SevenNet-0 (machine-learned potential) predicts that AlSr<sub>2</sub>Zn<sub>7</sub> [P-4m2] has a unit cell volume (10 atoms) of 207.5 Å³ and a volume per atom of 20.75 Å³.
SevenNet-0 (machine-learned potential) predicts that half-Heusler AuErSn has a unit cell volume of 302.0 Å³ and a number of formula units Z of 4.
PBEsol predicts that C<sub>3</sub>Hf<sub>2</sub>Ru<sub>2</sub> [C2/m] has a unit cell volume of 171.4 Å³, a number of formula units Z of 2 and a volume per atom of 12.25 Å³.
PBE+D3 predicts that Br<sub>9</sub>Cs<sub>3</sub>Sb<sub>2</sub> [P-3m1] has a unit cell volume (14 atoms) of 526.8 Å³ and a volume per atom of 37.63 Å³.
PBEsol predicts that PtCuO2 [P2/m] has a unit cell volume (Z = 2) of 94.40 Å³.
PBEsol predicts that Co<sub>3</sub>Nb<sub>2</sub>Ru [R-3m] has a unit cell volume (hexagonal axes, Z = 3) of 233.0 Å³.
r²SCAN predicts that Ge<sub>3</sub>Mo<sub>5</sub> [I4/mcm] has a unit cell volume (32 atoms) of 481.0 Å³ and a volume per atom of 15.03 Å³.
PBEsol predicts that Zr2CoPtCu2Al2 [P-4m2] has a unit cell volume (Z = 1) of 119.0 Å³.